Computed values

## rutile MoO2 (space group P42/mnm)
PET-OMat-S (machine-learned potential) results
unit-cell volume (Z = 2): 71.89 Å³
volume per atom: 11.98 Å³

## orthorhombic Hf₆Re₂WPt₃ (space group Cmmm, no. 65)
r²SCAN results
unit-cell volume (24 atoms): 427.4 Å³

## Y4Fe3IrSi4 (space group P-4m2)
r²SCAN results
unit-cell volume (12 atoms): 219.4 Å³

## cubic LiMgPdCd (space group F4̄3m, no. 216)
r²SCAN results
unit-cell volume: 269.3 Å³
number of formula units Z: 4

## monoclinic Al(CO₃)(OH) (space group Cc, no. 9)
HSE06 results
unit-cell volume: 294.0 Å³
number of atoms in the cell: 28

## ScVAsSe2 (space group P21/m)
r2SCAN+rVV10 results
unit-cell volume: 1668 Å³
number of atoms in the cell: 80

## stannite Cu₂ZnSnS₄
HSE06 results
unit-cell volume (Z = 2): 322.5 Å³

## orthorhombic LaYRu₄Si₄ (space group Cmmm, no. 65)
PBEsol results
unit-cell volume (Z = 2): 335.7 Å³